Computed values

compound, space group, functional, result
Y3RuNi2, "P4/mmm, tetragonal", optB88-vdW, unit-cell volume 115.8 Å³; number of formula units Z 1; volume per atom 19.31 Å³
HgPdS2, C2/m, r2SCAN+rVV10, unit-cell volume 167.2 Å³; number of atoms in the cell 8; volume per atom 20.90 Å³